First-principles data

1. MgHfO3 (R3c, rhombohedral): r²SCAN cell volume (hexagonal axes, 30 atoms) 340.7 Å³, volume per atom 11.36 Å³
2. vacancy-ordered double perovskite Cs2TeCl6: r2SCAN+SOC cell volume (Z = 4) 1182 Å³
3. TaNbC2 (R-3m, rhombohedral): r²SCAN cell volume (hexagonal axes) 135.6 Å³, number of formula units Z 3
4. LaYN2 (P4/mmm): GGA-PBEsol cell volume (4 atoms) 65.08 Å³
5. ZrWCoSi2 (I-4m2, tetragonal): r²SCAN cell volume 152.3 Å³, number of atoms in the cell 10
6. Na2TlAlS4 (I-4, tetragonal): HSE cell volume (16 atoms) 405.0 Å³
7. CuRu3Al2 (P-3m1): PET-OMAD-S (machine-learned potential) cell volume 77.49 Å³, number of formula units Z 1
8. ZrSi5N8 (R-3m): GGA-PBE cell volume (hexagonal axes) 396.9 Å³, number of formula units Z 3
9. Al2GaN3 (P-3m1, trigonal): PET-OMat-S+D3(BJ) (machine-learned potential) cell volume (Z = 1) 51.83 Å³, volume per atom 8.639 Å³
10. CsNbWO6 (Imma, orthorhombic): r²SCAN cell volume 562.3 Å³, number of formula units Z 4
11. Mg4Sb5As3 (P1, triclinic): GGA-PBEsol cell volume 382.5 Å³, number of formula units Z 1, volume per atom 31.88 Å³
12. Y12Co35AlB24 (Cmmm, orthorhombic): r²SCAN cell volume (Z = 2) 1560 Å³